DFT results

| compound | space group | theory | entropy at 298.15 K [J/(mol K)] |
|---|---|---|---|
| K3Cu3P2 | R-3m | DFT (PBEsol) | 299.76 |